## Sr2CN2F2 (No. 164), substitutional O impurity at the F site (OF), 1 out of 8
LDA results
net spin moment of the cell: 1 μB
largest spin moment on one atom: 0.251 μB

## C16H17N (No. 4)
r²SCAN+rVV10 results
elastic constant (C11): 13.5 GPa
elastic constant (C12): 8.5 GPa
elastic constant (C13): 6.7 GPa
elastic constant (C22): 12.8 GPa
elastic constant (C23): 5.4 GPa
elastic constant (C33): 24.5 GPa

## nickel tungsten oxide (No. 12)
r²SCAN+U results
nearest neighbours (W–O): 1.74 Å
nearest neighbours (Ni–O): 1.98 Å

## TiNbAs (No. 62)
r2SCAN results
field gradient Vzz (Ti): -1.70 ×10²¹ V/m²
field gradient's asymmetry (Ti): 0.96
quadrupole coupling size (Ti): 10.1 MHz
highest NQR line (Ti): 1.95 MHz
field gradient Vzz (Nb): -4.71 ×10²¹ V/m²
field gradient's asymmetry (Nb): 0.73